formula  system  functional  remark  (0/1-) charge transition level above the VBM [eV]  (0/1-) charge transition level below the CBM [eV]
a-HfSiO (atomic ratio Hf:Si:O = 16.7:16.7:66.7)  Sc_Hf, site-averaged  HSE  this method failed its lab check; a learned potential made the glass  1.14  4.80